K2MgZnF6 [#225]
functional: r²SCAN+rVV10
vertical energy gap from the conduction band edge to the next band up: 3.57 eV
closest approach in energy of the top valence band to the next lower band around the VBM: 0.00 eV
mh* along the lightest direction: 9.10 m_0
largest principal effective mass of holes: 9.10 m_0
energy separation between the VBM and the opposite-spin valence band edge: 0.00 eV
separation ΔE between the top valence band and the next lower band at the hole band edge: 0.00 eV